Simulation summary

| Crystal | Space group | Functional | Energy above the hull (EAH) [meV/atom] | Cohesive energy of the solid [eV atom⁻¹] | D(E$_F$) [per eV per atom] | Bare Sommerfeld coefficient [mJ/(mol K²)] | Calculated density [g/cm³] |
|---|---|---|---|---|---|---|---|
| tetragonal Ti$_5$InGa$_2$ | I4/mcm | DFT (r2SCAN) | 66 | 4.29 | 0.53 | 10.08 | 5.87 |